crystal; symmetry; functional; remark; result
WGaCl6; F-43m; SOGGA; -; "cell volume V 836.4 Å³; number of formula units Z 4; volume per atom 26.14 Å³"
ZrTiO2; P321; MACE-MPA-0 (machine-learned potential); -; "unit-cell volume 141.5 Å³; number of atoms in the cell 12"
Sn₂PtSe₅S; Cm; rVV10; -; "conventional cell volume 453.6 Å³; number of atoms in the cell 18"
La9Mg3Co2; P-3m1; DFT-r2SCAN; -; "cell volume 457.2 Å³; number of atoms in the cell 14; volume per atom 32.66 Å³"
Ni2CuAl; Fm-3m; EAM (force field); -; "unit cell volume 203.1 Å³; number of formula units Z 4"
NbPd₃; P6₃/mmc; DFT-PBEsol; -; unit-cell volume (Z = 2) 120.0 Å³
Ag2CdGeS3Se; Cm; BEEF-vdW; -; conventional cell volume (Z = 2) 402.8 Å³
Sc₄AsSe₃; I4/mmm; DFT-r2SCAN; -; "cell volume V 326.9 Å³; number of formula units Z 2"
NbPd₄; I4/m; PET-OMat-S (machine-learned potential); -; "cell volume V 156.4 Å³; number of formula units Z 2"
Cu2In; R3m; BEEF-vdW; -; "unit cell volume (hexagonal axes) 151.5 Å³; number of atoms in the cell 9; volume per atom 16.84 Å³"
ordered Hf₀.₅Ti₀.₅Ge; Cmmm; DFT-PBEsol; -; cell volume V (8 atoms) 135.2 Å³
Cu2CoSiSe2Te2; C2; DFT-PBEsol; not the ground state; "unit cell volume (Z = 2) 355.8 Å³; volume per atom 22.24 Å³"
Pd10ZnHg; C2/m; DFT-r2SCAN; -; "unit-cell volume (24 atoms) 364.4 Å³; volume per atom 15.18 Å³"
ScTiO; P4/nmm; DFT-PBEsol; -; unit cell volume (6 atoms) 77.71 Å³
HfSnSe₂Te₂; C2/m; MACE-MPA-0 (machine-learned potential); doubtful: it relaxed to a cell whose proportions differ from the given one's by over 8%; "conventional cell volume (12 atoms) 373.3 Å³; volume per atom 31.11 Å³"
Hf₈Si; I4/mmm; DFT-HSE06; -; cell volume V (18 atoms) 384.4 Å³
Na₂YBiTe₂Se₂; P2/m; DFT (LDA); -; volume of the unit cell (8 atoms) 223.0 Å³
YbCrO₃; Pnma; DFT-HSE06; -; cell volume V (Z = 4) 213.4 Å³
AgCu3InBi; P-6m2; DFT-PBE; -; cell volume (Z = 1) 112.0 Å³
BaTb₂O₄; Pnma; DFT-r2SCAN; -; "unit cell volume 441.6 Å³; number of atoms in the cell 28"
Au₃SbSe₄; I4̄2m; PET-OMat-S (machine-learned potential); -; "unit cell volume 446.7 Å³; number of formula units Z 2"
Zr₉C₄O₂; P3̄c1; DFT-r2SCAN; -; volume of the unit cell (Z = 2) 452.4 Å³
antiperovskite Li3OBr; Pm-3m; DFT-r2SCAN; -; conventional cell volume (Z = 1) 61.75 Å³
Sr₂Au₂Zn₃Si₃; C2; HSE12+SOC; -; "unit cell volume 401.9 Å³; number of formula units Z 2; volume per atom 20.09 Å³"